First-principles data

PdZn/diamond (111) Schottky junction | r²SCAN | energy per unit interface area 4.61 J m⁻²
TiAl/4H-SiC (000-1) Schottky junction | r²SCAN | energy per unit interface area 0.69 J m⁻²
Re2P/Si (111) Schottky junction | r²SCAN | energy per unit interface area 1.02 J m⁻²
ScIr/Ge (001) Schottky junction | r²SCAN | energy per unit interface area 0.62 J m⁻²
Re3B on O-terminated diamond(001) | r²SCAN | energy per unit interface area 0.27 J m⁻²
MoSi2/Ga2AsP (001) Schottky junction | r²SCAN | energy per unit interface area 1.85 J m⁻²
YH2/AlN (000-1) Schottky junction | r²SCAN | energy per unit interface area 1.39 J m⁻²
ErAs/AlAs (110) Schottky junction | r²SCAN | energy per unit interface area 0.580 J m⁻²